Computed values

CaMg9Ag2 (space group I41/amd) by DFT-r2SCAN → unit-cell volume 1099 Å³, number of formula units Z 4, volume per atom 22.90 Å³
La6Rh2IrN (space group R3) by DFT-r2SCAN → volume of the conventional unit cell (hexagonal axes, 30 atoms) 833.7 Å³, volume per atom 27.79 Å³
Ag2HgI4 (space group P-42m) by DFT-r2SCAN → cell volume 268.7 Å³, number of atoms in the cell 7
CrTi4Te8 (space group C2/m) by r2SCAN+rVV10 → unit cell volume (26 atoms) 674.4 Å³
PdCuO2 (space group C2/m) by MACE-MPA-0 (machine-learned potential) → cell volume V (Z = 4) 217.2 Å³
Ti4MoV3C4 (space group R3m) by PET-OMAD-S (machine-learned potential) → conventional cell volume (hexagonal axes) 429.8 Å³, number of atoms in the cell 36, volume per atom 11.94 Å³
Pb2Sn2SSe3 (space group P4mm) by DFT-PBEsol → cell volume V (8 atoms) 213.6 Å³, volume per atom 26.71 Å³
epsilon-cobalt monosilicide by LAK → conventional cell volume (8 atoms) 85.93 Å³
Sn6NO (space group R-3) by PET-OMat-S (machine-learned potential) (remark: doubtful: it relaxed to a cell whose proportions differ from the given one's by over 8%) → unit cell volume (hexagonal axes, 24 atoms) 534.5 Å³, volume per atom 22.27 Å³
Mo2S3 (molybdenum(III) sulfide) (space group P21/m) by MACE-MPA-0 (a learned potential that was trained on PBE), at its own relaxed structure and not DFT's → unit cell volume (Z = 2) 166.9 Å³
GeIrO4 (space group Cmmm) by DFT-r2SCAN → cell volume V 121.1 Å³, number of atoms in the cell 12
Cd4Al3GaAs4O4 (space group P1) by MACE-MPA-0 (machine-learned potential) → unit cell volume 312.3 Å³, number of formula units Z 1
Pm4Lu2O9 (space group C2/m) by DFT-r2SCAN → cell volume V 437.7 Å³, number of atoms in the cell 30, volume per atom 14.59 Å³
orthorhombic LaInO3 (space group Pnma) by DFT-r2SCAN → volume of the conventional unit cell (20 atoms) 281.4 Å³
NaHSeO4 (sodium biselenate) (space group I-4) by DFT-HSE06 → volume of the unit cell (14 atoms) 167.5 Å³
CaAgSn (space group P-6m2) by DFT-r2SCAN → volume of the unit cell 221.0 Å³, number of atoms in the cell 9
ZrSn2PtSe8 (space group C2/m) by PET-OMat-S (machine-learned potential) → unit cell volume (24 atoms) 641.0 Å³
Ga2AlPAs2 (space group I-4m2) by DFT-PBE → cell volume V 272.4 Å³, number of atoms in the cell 12, volume per atom 22.70 Å³
AsP (space group Pnma) by r2SCAN+D4 → volume of the conventional unit cell 173.3 Å³, number of formula units Z 4
GeZr2O6 (space group C222) by MACE-MPA-0+D3(BJ) (machine-learned potential) → unit cell volume 410.3 Å³, number of atoms in the cell 18
V2P2O7 (space group C2/c) by r2SCAN+U → volume of the conventional unit cell 492.4 Å³, number of atoms in the cell 44
Ti2SnSSe5 (space group Cm) by r2SCAN+D3(BJ) → unit-cell volume 416.8 Å³, number of atoms in the cell 18
InGa3P4 (space group Amm2) by DFT-PBE → volume of the conventional unit cell 355.6 Å³, number of formula units Z 2
LaTiO3 (lanthanum titanium trioxide) (space group R-3c) by WC → unit cell volume (hexagonal axes, Z = 6) 362.0 Å³